DFT results

Q: What does r2SCAN meta-GGA give for rhombohedral Cr2Se3 (R-3)?
A: The spontaneous magnetization is 0.68 T and the electron spin polarisation at εF is 100 %.

Task: estimate the r2SCAN meta-GGA result for Cu3S2 (R32).
Answer: spontaneous magnetization 0.13 T and electron spin polarisation at εF -44 %

Task: estimate the r2SCAN meta-GGA result for LiEu4Ti3O12 (P-1, triclinic).
Answer: spontaneous magnetization 1.25 T and electron spin polarisation at εF 100 %

Task: estimate the r²SCAN+rVV10 result for CsAmPS4 (P21/m).
Answer: spontaneous magnetization 0.44 T

Task: estimate the r2SCAN meta-GGA result for NiPd7Pt4 (P-3m1).
Answer: spontaneous magnetization 0.062 T and electron spin polarisation at εF -29 %

Q: What does r2SCAN meta-GGA give for Ba2NiC2 (P-3m1)?
A: The spontaneous magnetization is 0.12 T and the electron spin polarisation at εF is 15 %.

Task: estimate the r²SCAN+rVV10 result for CaUI6 (C2/c, monoclinic).
Answer: spontaneous magnetization 0.067 T

Q: What does r2SCAN meta-GGA give for Rb6PbF12 (R-3, rhombohedral)?
A: The spontaneous magnetization is 0.055 T and the electron spin polarisation at εF is -100 %.